Simulation summary

Task: estimate the DFT-r2SCAN result for BaSi in Cmcm.
Answer: unit cell volume 252.9 Å³ and number of formula units Z 4

Task: estimate the DFT-r2SCAN result for HN3Ti4 in Pm-3m.
Answer: cell volume V (Z = 1) 75.12 Å³